Task: estimate the DFT (PBE) result for monoclinic InCu7O4 in C2/m, monoclinic.
Answer: unit-cell volume 353.3 Å³, number of atoms in the cell 24 and volume per atom 14.72 Å³